First-principles data

Q: What does r2SCAN+rVV10 give for NpCaLi₂Cl₈ (space group P-1)?
A: The V/N is 26 A^3/atom.